Simulation summary

compound; symmetry; functional; remark; result
Ba₃Pd₂Au₄; C2/m; DFT-r2SCAN; -; "unit cell volume (18 atoms) 497.7 Å³; volume per atom 27.65 Å³"
FeInO₃; Pnma; r2SCAN+U; -; "unit cell volume 217.0 Å³; number of formula units Z 4; volume per atom 10.85 Å³"
Sr₂PH; R-3m; r2SCAN+rVV10; -; "unit cell volume (hexagonal axes) 312.1 Å³; number of atoms in the cell 12; volume per atom 26.01 Å³"
AlB2-type TiB₂; P6/mmm; MACE-MPA-0 (machine-learned potential); -; "unit cell volume 25.64 Å³; number of formula units Z 1"
TiS₂; P-3m1; DFT-r2SCAN; -; "unit cell volume 60.60 Å³; number of formula units Z 1"
Zr₂TiSiO₈; I-4m2; SevenNet-l3i5 (machine-learned potential); -; "unit cell volume 288.0 Å³; number of atoms in the cell 24"
Zr₈Se₃S; Imm2; PET-OMAD-S (machine-learned potential); -; "unit cell volume (24 atoms) 498.3 Å³; volume per atom 20.76 Å³"
NiGaSe₂; Pmm2; DFT-r2SCAN; -; "unit cell volume 83.31 Å³; number of formula units Z 1"
Ag₂ReTcO₈; I-4; PW91; -; "unit cell volume 339.0 Å³; number of formula units Z 2; volume per atom 14.12 Å³"
Ba₂TeSeO₆; Pm; DFT-PBEsol; -; unit cell volume (Z = 1) 176.0 Å³
Fe₂Co₂PtNi; P4/mmm; DFT-HSE06; -; "unit cell volume 74.90 Å³; number of formula units Z 1"
Ni₂AuGa; Fm-3m; DFT-PBEsol; -; unit cell volume (Z = 4) 205.5 Å³
Fe₃CoAl₄; P4/mmm; DFT-r2SCAN; -; "unit cell volume 98.00 Å³; number of formula units Z 1"
YSb₃Te₆; P2₁/m; r2SCAN+rVV10; -; "unit cell volume 666.0 Å³; number of atoms in the cell 20"
Cd₄ZnSSe₄; R3m; DFT-r2SCAN; -; "unit cell volume (hexagonal axes) 806.5 Å³; number of formula units Z 3"
AgAuGa₂Te₄; I-4; DFT-r2SCAN; -; "unit cell volume 485.3 Å³; number of formula units Z 2"
CuIn₃Te₅; P6₃/mmc; r2SCAN+rVV10; -; "unit cell volume (Z = 2) 537.8 Å³; volume per atom 29.88 Å³"
RbCu₃Br₂Cl₂; C2; r2SCAN+rVV10; -; "unit cell volume 408.3 Å³; number of formula units Z 2"
Al₄N₃P; P3m1; DFT-PBEsol; -; unit cell volume (Z = 1) 99.84 Å³
Mg4SnTe5; Immm; Hartree-Fock; -; "unit cell volume (Z = 2) 598.9 Å³; volume per atom 29.95 Å³"
Y₃PdZn₂; P4/mmm; PET-OMat-S (machine-learned potential); -; unit cell volume (6 atoms) 134.6 Å³
Na2PdO2; Immm; DFT-r2SCAN; -; unit cell volume (10 atoms) 134.0 Å³
AgGaS₂; P3m1; DFT-r2SCAN; -; "unit cell volume 75.53 Å³; number of atoms in the cell 4; volume per atom 18.88 Å³"
Co7Au; Fm-3m; DFT-HSE06; -; unit cell volume (Z = 4) 409.2 Å³
Bi₂GeSe₅; P2₁/m; r2SCAN+rVV10; -; "unit cell volume 1791 Å³; number of atoms in the cell 64"
Lu₂MoO₆; C2/c; DFT-r2SCAN; -; unit cell volume (72 atoms) 877.0 Å³
In₄PAs₃; P-4m2; DFT (LDA); -; "unit cell volume 213.2 Å³; number of formula units Z 1"
MnIr₄; I4/m; DFT-r2SCAN; not the ground state; "unit cell volume 140.6 Å³; number of atoms in the cell 10; volume per atom 14.05 Å³"
Ga₂C₂ON₄; R-3; r2SCAN+rVV10; -; "unit cell volume (hexagonal axes) 1725 Å³; number of atoms in the cell 162"
CoGe2; C2/m; SevenNet-0 (machine-learned potential); -; unit cell volume (Z = 4) 177.3 Å³
Sr₂GeI₆; R-3m; HSE06+D3(BJ); -; "unit cell volume (hexagonal axes) 1069 Å³; number of formula units Z 3"
NbMnRu₂; P4/mmm; DFT-HSE06; -; "unit cell volume 58.80 Å³; number of atoms in the cell 4"